C2H8NNaO6P2 (space group P-1)
functional: DFT-HSE06
electronic contribution to the dielectric constant: 2.41
refractive index: 1.55
refractive index anisotropy (Δn): 0.046
sub-bandgap reflectance: 0.047
electronic dipole polarizability: 14.1 Å³ per formula unit

La3ThSi8 (space group P-4m2)
functional: Eliashberg theory (on r2SCAN's linear response, with PBEsol's spin-orbit correction)
γ (r2SCAN, with SOC correction if any): 22.67 mJ/(mol K²)
anisotropic Eliashberg Tc (r2SCAN, with any spin-orbit correction): 3.2 K
electron-phonon coupling strength: 0.61
superconducting transition temperature from isotropic Eliashberg theory: 3.1 K
r2SCAN Fermi-surface spread of the superconducting gap Δk, including any spin-orbit correction: 23 %
intrinsic London penetration depth from r²SCAN, with any correction for spin-orbit coupling: 52 nm

NpPb2AgS5 (space group Cmc2_1, no. 36)
functional: r2SCAN+rVV10
net spin moment: 0.22 μB/atom

Rh5DySi3 (space group P6_3/m, no. 176)
functional: DFT-r2SCAN
average Bader volume per Dy atom: 15.2 Å^3
average Bader volume per Rh atom: 17.2 Å^3
average Bader volume per Si atom: 10.8 Å^3

NaPmS2O8 (space group P2_1/m, no. 11)
functional: DFT-r2SCAN
effective mass of holes at 2° to the a-axis: 2.3 m_0
hole mass 2° off the ab-plane normal: 23 m_0

W2LaRbO8 (space group C2/m, no. 12)
functional: DFT-r2SCAN
elastic constant C44: 21.3 GPa
elastic constant C55: 36.7 GPa
elastic constant C66: 46.3 GPa
elastic constant C15: 9.2 GPa
elastic constant C25: 5.2 GPa
elastic constant C35: -1.7 GPa

PuAgH2Br8 (space group P-1, no. 2)
functional: r2SCAN+rVV10
mean atoms-in-molecules (AIM) charge on Ag: 0.64 e
mean atoms-in-molecules (AIM) charge on Pu: 2.04 e
mean atoms-in-molecules (AIM) charge on H: 0.20 e
mean atoms-in-molecules (AIM) charge on Br: -0.38 e

CoTa2B2 (space group Immm, no. 71)
functional: DFT-r2SCAN
heat of formation: -0.68 eV per atom

Sn2GaPd6 (space group P-62m, no. 189)
functional: DFT-r2SCAN
heat of formation: -0.56 eV per atom

VCs2F6 (space group Immm, no. 71)
functional: r2SCAN+U
heat of formation: -3.18 eV per atom

SnI2 (space group C2/m, no. 12)
functional: r2SCAN + spin-orbit coupling
900 K conductivity-to-relaxation-time ratio (undoped): 0.00016 ×10¹⁸ per Ω m s

Bi5ZnBa2 (space group I4mm, no. 107)
functional: r2SCAN+rVV10
electron occupation of the 5p subshell per barium atom: 6.0
DOS-weighted average of E − EF over occupied Ba 5p states: -13.82 eV
electron occupation of the 3d subshell per zinc atom: 10
DOS-weighted average of E − EF over occupied Zn 3d states: -7.54 eV
electron occupation of the 6s subshell per bismuth atom: 1.9
DOS-weighted average of E − EF over occupied Bi 6s states: -10.71 eV